{"formula": "I₆Mg₂V", "sg": "C2/m", "xc": "r2SCAN+U+rVV10", "remark": "the magnetic order is undecided", "magnetic moment [μB/formula unit]": 3.00}
{"formula": "CPt₃Zr₅", "sg": "P6₃/mcm", "xc": "r²SCAN", "magnetic moment [μB/formula unit]": 0.00}
{"formula": "Cl₆Eu₂Sn", "sg": "P3̄m1", "xc": "r2SCAN+rVV10", "remark": "the magnetic order is undecided", "magnetic moment [μB/formula unit]": 14.00}
{"formula": "CrCuO₄", "sg": "Cmcm", "xc": "M06-SX", "remark": "other calculations of this phase find no net moment", "magnetic moment [μB/formula unit]": 1.00}
{"formula": "Br₂NZn", "sg": "P2/m", "xc": "r2SCAN+D4", "magnetic moment [μB/formula unit]": 0.00}
{"formula": "As₂Co₂O₇", "sg": "P1", "xc": "r2SCAN+U", "magnetic moment [μB/formula unit]": 0.00}
{"formula": "Ti3CoRh2", "sg": "P4/mmm", "xc": "DFT-LDA", "remark": "doubtful", "magnetic moment [μB/formula unit]": 0.00}
{"formula": "F₅Mn₂", "sg": "C2/c", "xc": "PBE+U", "remark": "the magnetic order is undecided", "magnetic moment [μB/formula unit]": 1.00}
{"formula": "As₂CrZr", "sg": "P3̄m1", "xc": "r²SCAN", "magnetic moment [μB/formula unit]": 0.00}
{"formula": "Fe3Ni6GeSi2", "sg": "P-3m1", "xc": "AM05", "remark": "another spin order may be lower", "magnetic moment [μB/formula unit]": 9.17}
{"formula": "VPtSi", "sg": "F-43m", "xc": "DFT-LDA", "remark": "another spin order may be lower", "magnetic moment [μB/formula unit]": 0.96}
{"formula": "CoCu", "sg": "P-6m2", "xc": "GGA-PBEsol", "magnetic moment [μB/formula unit]": 1.64}
{"formula": "MgO₃Zn₂", "sg": "P6₃mc", "xc": "HSE", "magnetic moment [μB/formula unit]": 0.00}
{"formula": "Fe₄Zn₉Zr₁₁", "sg": "Cmmm", "xc": "r²SCAN", "magnetic moment [μB/formula unit]": 4.83}
{"formula": "AuMnNi", "sg": "I4mm", "xc": "r²SCAN", "remark": "not the ground state", "magnetic moment [μB/formula unit]": 4.53}
{"formula": "Ba3CaSn2RuO10", "sg": "P-1", "xc": "r²SCAN", "remark": "the magnetic order is undecided", "magnetic moment [μB/formula unit]": 2.08}